First-principles data

B1 lithium chloride; DFT (PBEsol); static dielectric constant 11.5 [lab value: static permittivity 11.05 (298 K, at 2 MHz)]
rhombohedral MgZrN2 (#166); r2SCAN meta-GGA; static dielectric constant 49.2
rhombohedral anhydrous lithium hydroxide (#160), uniaxially strained by -4.5% along [0001], zero transverse strain; r2SCAN meta-GGA; static dielectric constant 7.4
Sr3CaHfO6 (R-3c); r2SCAN meta-GGA; static dielectric constant 17.3
Ba2ZrTiO6 (Fm-3m); DFT (PBE); static dielectric constant 270.8
rhombohedral Pb2Bi2HgSe5 (#166); r2SCAN meta-GGA; static dielectric constant 76.0
La4Ti3O12 (R-3); r2SCAN meta-GGA; static dielectric constant 58.6
LiCaGaF6 (P-31c); DFT (PBE); static dielectric constant 7.2